RuSiO4 (space group Cmmm) was studied in DFT-PBEsol, where its conventional cell volume (12 atoms) equals 109.4 Å³. Cd4SbP3 (space group P21) was studied in r2SCAN+rVV10, where its conventional cell volume equals 369.0 Å³, its number of formula units Z equals 2 and its volume per atom equals 23.06 Å³. Within DFT-r2SCAN, CaYSe2 (calcium yttrium selenide) (space group P4/mmm, #123) is found to have a conventional cell volume (Z = 1) of 98.64 Å³. TlPrTe2 (thallium praseodymium telluride) (space group R-3m, #166) was studied in DFT-r2SCAN, where its conventional cell volume (hexagonal axes) equals 448.0 Å³ and its number of formula units Z equals 3. Within DFT-r2SCAN, Ge2O5W (space group Pbcn, #60) is found to have a conventional cell volume (32 atoms) of 462.4 Å³. IMnSe (space group C2/m, #12) was studied in r2SCAN+rVV10, where its conventional cell volume equals 325.9 Å³ and its number of formula units Z equals 4. Within DFT-PBE, Mg6ZnO7 (magnesium zinc oxide) (space group R-3m, #166) is found to have a conventional cell volume (hexagonal axes, 42 atoms) of 407.6 Å³. Mn2RuO6 (space group P42/mnm) was studied in DFT-r2SCAN, where its conventional cell volume (Z = 2) equals 174.2 Å³.